{"formula": "HfZrRh2", "sg": "Cmcm", "xc": "r2SCAN", "electrons per atom (filled shells, Hf 5d)": 2.9, "band centre from the Fermi level (filled shells, Hf 5d) [eV]": -3.26, "electrons per atom (filled shells, Zr 4d)": 2.8, "band centre from the Fermi level (filled shells, Zr 4d) [eV]": -2.51, "electrons per atom (filled shells, Rh 4d)": 8.3, "band centre from the Fermi level (filled shells, Rh 4d) [eV]": -3.20}
{"formula": "PdCa4N", "sg": "#15", "xc": "r2SCAN", "field gradient Vzz (N) [×10²¹ V/m²]": -0.89, "field gradient's asymmetry (N)": 0.60, "quadrupole coupling size (N) [MHz]": 0.440, "highest NQR line (N) [MHz]": 0.396}
{"formula": "Au2CuSr8", "sg": "#12", "xc": "r2SCAN", "electrons per atom (filled shells, Cu 3d)": 9.9, "band centre from the Fermi level (filled shells, Cu 3d) [eV]": -3.17, "electrons per atom (filled shells, Au 5d)": 9.9, "band centre from the Fermi level (filled shells, Au 5d) [eV]": -4.83}
{"formula": "zinc-blende ZnS", "case": "H_i-v_Zn complex", "xc": "r2SCAN", "binding energy (positive if they attract) (v_Zn(-2) + H_i(+1) → v_Zn–H_i(-1)) [eV]": 2.19}
{"formula": "CsLiAu2", "sg": "I-42d", "xc": "r2SCAN", "calculated band gap [eV]": 1.83}
{"formula": "BiRu2Sc6", "sg": "#71", "xc": "r2SCAN", "mean Bader charge (Sc) [e]": 1.23, "mean Bader charge (Ru) [e]": -2.73, "mean Bader charge (Bi) [e]": -1.93}
{"formula": "ε-bismuth trioxide", "case": "(1 0 0) surface, Bi termination above O", "xc": "r2SCAN", "tensile surface stress averaged over directions [N/m]": 0.1}
{"formula": "MoCuAl2", "sg": "P4/mmm", "xc": "HSE06", "formation energy [eV per atom]": -0.27}